Computed values

Br1 O7 Ra2 Si2 V1 (space group P4bm, no. 100)
functional: r2SCAN+U
cell volume: 417.6 Å³
number of atoms in the cell: 26

Y2MgCo2 (space group Immm)
functional: r²SCAN
cell volume (10 atoms): 202.1 Å³

Ti3CrW2N6 (titanium chromium tungsten nitride) (space group P-6, no. 174)
functional: MACE-MPA-0 (machine-learned potential)
cell volume: 122.3 Å³
number of atoms in the cell: 12

DyY3N4 (dysprosium yttrium nitride) (space group Pm-3m, no. 221)
functional: r²SCAN
cell volume (Z = 1): 117.2 Å³

S1 Sb2 Te2 (space group R3m, no. 160)
functional: PBE+D3(BJ)
cell volume (hexagonal axes): 426.6 Å³
number of formula units Z: 3

MgZnSe2 (magnesium zinc selenide) (space group P3m1, no. 156)
functional: GGA-PBE
cell volume: 101.1 Å³
number of formula units Z: 1

NbVS5 (niobium vanadium sulfide) (space group P4/nmm, no. 129)
functional: PET-MAD-S 1.6 (machine-learned potential)
cell volume: 357.8 Å³
number of formula units Z: 2
volume per atom: 25.56 Å³

Cl1 Hg1 I1 (space group P-4m2, no. 115)
functional: PBE+D3(BJ)
cell volume: 203.4 Å³
number of atoms in the cell: 6

KLiSe (potassium lithium selenide) (space group P4/nmm, no. 129)
functional: rev-vdW-DF2
cell volume (Z = 2): 145.1 Å³

CuPt-ordered Ga2PAs
functional: PET-MAD-S 1.6 (machine-learned potential)
cell volume (hexagonal axes): 257.9 Å³
number of formula units Z: 3
volume per atom: 21.49 Å³

ordered NpAs0.5P0.5 (space group P4/mmm, no. 123)
functional: GGA-PBEsol
cell volume: 77.47 Å³
number of atoms in the cell: 4

zirconium monosulfide (space group P4/nmm, no. 129)
functional: GFN1-xTB (tight binding)
cell volume: 80.27 Å³
number of atoms in the cell: 4

Nb3Mo2VC2N4 (space group Cm)
functional: HSE12s
cell volume (Z = 2): 243.0 Å³
volume per atom: 10.12 Å³

Mo-Pt-Zn compound MoPt6Zn (space group P4/mmm, no. 123)
functional: r²SCAN
cell volume: 120.1 Å³
number of atoms in the cell: 8

diiron phosphide (space group P-62m, no. 189)
functional: MS2
cell volume (Z = 3): 97.65 Å³

C2 Si1 Sn1 Y6 (space group Fm-3m, no. 225)
functional: PET-MAD-S 1.6 (machine-learned potential)
cell volume: 908.1 Å³
number of formula units Z: 4

LaSc3As4Se4 (space group Pm)
functional: r²SCAN
cell volume (Z = 1): 257.0 Å³

Co-Ir compound Co3Ir (space group Immm, no. 71)
functional: r²SCAN
cell volume: 97.29 Å³
number of formula units Z: 2

BaScSn (space group I4/mmm)
functional: GGA-PBE
cell volume: 415.4 Å³
number of atoms in the cell: 12
volume per atom: 34.62 Å³

ordered Ga0.25Al0.75N (space group R3m, no. 160)
functional: PET-OMAD-S (machine-learned potential)
cell volume (hexagonal axes): 257.2 Å³
number of atoms in the cell: 24

NaAlGe (sodium aluminum germanide) (space group F-43m, no. 216)
functional: GGA-PBEsol
cell volume: 252.3 Å³
number of atoms in the cell: 12

Ba-Mg-Al compound BaMgAl3 (space group I-4m2, no. 119)
functional: HSE06
cell volume (Z = 2): 250.6 Å³

YPaO4 (yttrium protactinium oxide) (space group I41/amd, no. 141)
functional: r²SCAN
cell volume (Z = 4): 308.6 Å³

O9 Te4 (space group R-3, no. 148)
functional: HSE06+D3
cell volume (hexagonal axes): 1072 Å³
number of atoms in the cell: 78